Computed values

## ZrFeSb (space group P6$_3$mc)
PBEsol results
remark: other calculations of this phase find no net moment
total magnetization per formula unit: 0.93 μ_B

## InAlNbTe5 (space group R3m)
r²SCAN+rVV10 results
remark: the magnetic order is undecided
total magnetization per formula unit: 1.00 μ_B

## NdFeSi3 (space group I4mm)
r²SCAN results
remark: 4f moments left out
total magnetization per formula unit: 0.00 μ_B

## Gd4NSe3Cl3 (space group P63mc)
PBE+U results
total magnetization per formula unit: 0.00 μ_B

## Sr2SF2 (space group P-3m1)
r²SCAN results
total magnetization per formula unit: 0.00 μ_B

## NbCo$_3$ (space group P6$_3$mc)
rVV10 results
total magnetization per formula unit: 2.0 μ_B

## Mo$_4$CrGeB$_2$ (space group I4/mcm)
r²SCAN results
total magnetization per formula unit: 0.00 μ_B

## Ba$_2$MnS$_4$ (space group Fmmm)
BEEF-vdW results
remark: not the ground state
total magnetization per formula unit: 0.00 μ_B